formula & space group & case & theory & result \\
\hline
Eu$_2$AuZn$_2$Sb$_3$ & P6$_3$/mmc & at 0.5 GPa & hybrid DFT (HSE06) & net magnetic moment μ 1.75 μB/atom \\
CuSn$_3$O$_4$ & Amm2 & on the lattice of CdSn3O4 & r²SCAN+rVV10 & lowest zone-centre optic mode frequency (negative when imaginary) 73.87 1/cm \\